crystal	symmetry	functional	incompressibility [GPa]
ordered Hf0.5Ti1.5Mn	#123	DFT-PBEsol	151
Ca8In2Sn	C2/m	DFT-r2SCAN	28
V5C2	C2/c	DFT-PBEsol	268
Na3MoO4Cl	#129	DFT-r2SCAN	40